Formula	Space group	Theory	Debye temperature from elastic constants [K]
CuKS	Pnma	HSE	169.2
HgMg2S6Zn3	P3m1	GGA-PBEsol	285.6
BeS3TeZn3	R3m	HSE12	352.3
GaSe2Y	R-3m	WC	266.9